DFT results

According to r²SCAN with HSE06 band edges, O on N's site in BaSi6N8 [Imm2] (site 4c at 0.22 0 0.54, in the growth that favours it most) has a formation energy at the VBM for charge state +1 of -2.33 eV.